Q: What does Boltzmann equation in r²SCAN+U give for Mg<sub>3</sub>Cr<sub>2</sub>O<sub>7</sub> (space group #36) (remark: without scattering by spins)?
A: The κ<sub>L</sub>,max/κ<sub>L</sub>,min at 300 K from the r²SCAN+U phonon BTE is 1.17, the minimum over directions of the lattice thermal conductivity κ<sub>l</sub> at 300 K from Boltzmann transport using r2SCAN with a Hubbard U correction is 4.73 W/(m K) and the isotropically averaged lattice contribution to the thermal conductivity at 300 K (DFT+U, r2SCAN functional) is 5.24 W/(m K).